Simulation summary

Formula & Space group & Method & Result \\
\hline
In₂MoS₂ & P6̄m2 & vdW-DF-cx & volume of the unit cell 107.0 Å³; number of atoms in the cell 5 \\
TaWAs₂Cl₂ & P6̄m2 & PBE+D3(BJ) & volume of the unit cell 110.2 Å³; number of atoms in the cell 6 \\
PbSn₂ZnS₄ & Cm & r²SCAN & volume of the unit cell (Z = 2) 410.8 Å³ \\
Mo9Si & P21/c & r²SCAN & volume of the unit cell (Z = 4) 611.2 Å³ \\
TaMoC₂ & R3̄m & PET-OMat-S (machine-learned potential) & volume of the unit cell (hexagonal axes, Z = 3) 129.9 Å³ \\
C₁₄H₁₅N₅O₆ & Pc & r2SCAN+rVV10 & volume of the unit cell 756.8 Å³; number of atoms in the cell 80 \\
Bi₄As₄O₁₁S & Pc & r2SCAN+D4 & volume of the unit cell (40 atoms) 638.8 Å³ \\
C₁₈H₈S₄ & P2₁/c & SevenNet-0+D3(BJ) (machine-learned potential) & volume of the unit cell (Z = 4) 1343 Å³ \\
Al4SeS5 & Cm & LDA & volume of the unit cell (20 atoms) 387.2 Å³ \\
OsGaO₄ & P2₁/c & GGA-PBEsol & volume of the unit cell 125.2 Å³; number of formula units Z 2 \\
TaSi₂C₃ & P3m1 & LDA & volume of the unit cell 68.15 Å³; number of atoms in the cell 6; volume per atom 11.36 Å³ \\
AgCuZn₂ & I4/mmm & r²SCAN & volume of the unit cell (8 atoms) 112.4 Å³ \\
Ba₂CuAgC & P4/mmm & GGA-PBEsol & volume of the unit cell 124.2 Å³; number of formula units Z 1; volume per atom 24.83 Å³ \\
Cs2Rb2MoO5 & C2 & r²SCAN & volume of the unit cell (20 atoms) 444.4 Å³ \\
HgGaAlTe₂Se₂ & C2 & rMS-RPBEl & volume of the unit cell (14 atoms) 429.1 Å³ \\
K₂SnTeSe₂ & P1̄ & r2SCAN+rVV10 & volume of the unit cell 413.3 Å³; number of atoms in the cell 12 \\